Calculated properties

crystal	symmetry	case	theory	remark	result
C$_{14}$H$_{10}$O$_{6}$S	P2$_{1}$/m	-	r2SCAN+rVV10	-	V/N 9.5 Å3/atom
NASICON-type SrZr$_{4}$(PO$_{4}$)$_{6}$	-	conduction-band electrons	r2SCAN + SOC	The electrons are so heavy that they may hop rather than move in bands, which the calculation assumes	peak thermoelectric power factor per relaxation time at 300 K 3.0 ×10¹⁰ W/(m K² s); peak thermoelectric power factor per relaxation time at 600 K 2.9 ×10¹⁰ W/(m K² s); peak thermoelectric power factor per relaxation time at 900 K 3.1 ×10¹⁰ W/(m K² s)
Ti$_{5}$Se$_{6}$Te$_{4}$	P$\bar{3}$m1	-	HISS	-	calculated energy gap 0.00 eV
Cu2MgSiTe3S	Cm, monoclinic	-	HSE06 + SOC	-	thermoelectric power of the undoped crystal at 900 K with density-of-states scattering -453 uV/K
Ag$_{2}$TeS	P1	-	DFT (r2SCAN)	-	4d-projected electron count per Ag site in the occupied bands 9.9; occupied Ag 4d band centre relative to the VBM -4.15 eV; 5s-projected electron count per Te site in the occupied bands 1.9; occupied Te 5s band centre relative to the VBM -11.42 eV; 5p-projected electron count per Te site in the occupied bands 4.2; occupied Te 5p band centre relative to the VBM -3.25 eV
LiYCu$_{2}$P$_{2}$ (10$\bar{1}$0)	P$\bar{3}$m1	terminated by half a layer of LiY over CuP	DFT (r2SCAN)	-	workfunction 1.99 eV
Sc$_{2}$TeSe$_{2}$	Immm	self-localized hole	r2SCAN+rVV10	no self-trapped carrier was found	trapping energy 0.00 eV
Fm-3m CaO(100) on I4/mmm OsAl2(001)	-	-	r2SCAN+rVV10	-	ideal work of separation (W$_{sep}$) 0.87 J/m²; shortest nearest-neighbour distance across the interface 1.97 Å; interface dipole barrier -2.98 eV